Within SevenNet-l3i5 (machine-learned potential), Pb2HfZrO6 [Fm-3m] is found to have a cell volume V of 585.3 Å³ and a number of atoms in the cell of 40.
Within r2SCAN, hcp Hf [P63/mmc] is found to have a unit cell volume of 44.91 Å³, a number of atoms in the cell of 2 and a volume per atom of 22.46 Å³.
AuCuSn8 [C222] was studied in PBEsol, where its unit cell volume equals 482.1 Å³ and its number of atoms in the cell equals 20.
ZrFeRhAl [F-43m, No. 216] was studied in r2SCAN, where its unit cell volume equals 235.8 Å³, its number of formula units Z equals 4 and its volume per atom equals 14.74 Å³.
Within PET-OMAD-S (machine-learned potential), Cs2CaS2 [Ibam, No. 72] is found to have a cell volume V of 729.6 Å³ and a number of formula units Z of 4.
Rh2TlP2 [I4/mmm, No. 139] was studied in r2SCAN+rVV10, where its unit cell volume equals 195.3 Å³ and its number of formula units Z equals 2.
Within r2SCAN+U, NiIn2O5 [C2/c, No. 15] is found to have a unit cell volume of 352.0 Å³ and a number of formula units Z of 4.
Cs2AgNbTe4 [Fddd, No. 70] was studied in r2SCAN+rVV10, where its conventional cell volume equals 2579 Å³ and its number of atoms in the cell equals 64.
Ni6SnTeSe [I4mm, No. 107] was studied in r2SCAN, where its unit cell volume (18 atoms) equals 258.8 Å³.
BaPAs [P2_1/m, No. 11] was studied in r2SCAN, where its unit cell volume (Z = 2) equals 166.5 Å³.
Within EAM (force field), Cu2Co3Pt [Cmmm, No. 65] (remark: doubtful: it relaxed to a cell whose proportions differ from the given one's by over 8%) is found to have a unit cell volume of 139.7 Å³ and a number of formula units Z of 2.
Within r2SCAN+rVV10, K7Ga9S16 [P1, No. 1] is found to have a volume of the unit cell (Z = 1) of 777.6 Å³.
Within r2SCAN, Li3Ag5Si4P8 [P1] is found to have a cell volume (20 atoms) of 362.6 Å³ and a volume per atom of 18.13 Å³.
Within r2SCAN-L, MgAl3Sc2Cd2 [Immm, No. 71] is found to have a volume of the unit cell of 307.2 Å³ and a number of atoms in the cell of 16.
Within HSEsol+SOC, Ti5Mo [P-3m1] is found to have a cell volume (Z = 1) of 96.36 Å³ and a volume per atom of 16.06 Å³.
TaZr2Mn [Immm, No. 71] was studied in LDA, where its cell volume V equals 136.5 Å³, its number of atoms in the cell equals 8 and its volume per atom equals 17.06 Å³.
C3Si [R3m, No. 160] was studied in PBE, where its unit cell volume (hexagonal axes, 12 atoms) equals 98.19 Å³.
Within r2SCAN, Ti2CuZn8 [C2/m, No. 12] is found to have a unit cell volume (22 atoms) of 314.2 Å³ and a volume per atom of 14.28 Å³.
Within PBEsol, MoCo3 [P-6m2, No. 187] is found to have a unit cell volume (4 atoms) of 46.96 Å³.
Within r2SCAN+rVV10, Tl2SiTe3 [P2_1/c, No. 14] is found to have a unit cell volume (24 atoms) of 776.9 Å³.
La2Al2Se [R-3m, No. 166] was studied in SevenNet-0 (machine-learned potential), where its volume of the conventional unit cell (hexagonal axes) equals 406.5 Å³ and its number of formula units Z equals 3.
Within WC, MgSiO3 [C2/m] is found to have a unit-cell volume (Z = 4) of 185.3 Å³ and a volume per atom of 9.265 Å³.
TaWSe3Te [Pm] was studied in r2SCAN+D3(BJ), where its volume of the unit cell equals 135.2 Å³, its number of formula units Z equals 1 and its volume per atom equals 22.53 Å³.
Within BEEF-vdW, Pb4CdSe5 [I4/m, No. 87] is found to have a cell volume V of 593.5 Å³ and a number of atoms in the cell of 20.